First-principles data

We ran r²SCAN on Mg8PtIn2 in Immm, orthorhombic (remark: metallic, and in good metals electrons carry most of the heat) and found that its Pugh's ductility index (B/G) is 1.93, its speed of sound (longitudinal) is 4.31 km/s, its transverse speed of sound is 2.39 km/s, its Debye velocity is 2.66 km/s, its characteristic Debye temperature Θ is 286 K and its κ_min is 0.66 W m⁻¹ K⁻¹.
When Ca2Pt2Al3Sn in Cm, monoclinic is calculated with r²SCAN, the plasma frequency is 4.36 eV, the rms Fermi velocity ⟨v_F²⟩^(1/2) is 6.46 ×10⁵ m/s, the resistivity–mean free path product (ρλ) is 17.7 ×10⁻¹⁶ Ω m², the minimum plasma frequency is 3.86 eV, the largest principal plasma frequency is 5.11 eV and the figure of merit ρλ along the optimal transport axis is 13.7 ×10⁻¹⁶ Ω m².
When electrons in Y(NH3)(BH4)3 in Cmc21 is calculated with r²SCAN + SOC, the maximum power factor divided by relaxation time at room temperature is 9.5 ×10¹⁰ W/(m K² s), the maximum power factor divided by relaxation time at 600 K is 19 ×10¹⁰ W/(m K² s) and the maximum power factor divided by relaxation time at 900 K is 27 ×10¹⁰ W/(m K² s).
We ran r²SCAN+rVV10 on the orthorhombic NiSi(011)/cubic CoSi2(111) interface and found that its interfacial work of separation is 2.94 J m-2, its smallest cross-interface atomic separation is 2.23 angstrom and its work function of the film minus that of the substrate is -0.44 eV.
We ran r²SCAN on Sr2Cu2ZnO2S2 in I4/mmm, tetragonal and found that its energy separation between the two highest valence bands is 1.22 eV.
When mobile electrons in pyrite-type PtSb2 is calculated with HSE06 + SOC, the Seebeck coefficient α for a doping density of 1e+18/cm³ at room temperature is 76 uV/K, the Seebeck coefficient α for a doping density of 1e+19/cm³ at room temperature is -221 uV/K, the Seebeck coefficient α for a doping density of 1e+20/cm³ at room temperature is -117 uV/K and the Seebeck coefficient α for a doping density of 1e+21/cm³ at room temperature is -37 uV/K.
We ran r²SCAN on LiBa3Ni2N3 in Cccm and found that its compression modulus is 64 GPa.
When HfPd in P4/nmm, tetragonal is calculated with r²SCAN, the volume per atom is 18 Å^3/atom.